monoclinic lithium orthoborate (Li₃BO₃) (space group P2₁/c, no. 14) by DFT-HSE06 => calculated smallest direct band-gap energy E_g,dir 7.24 eV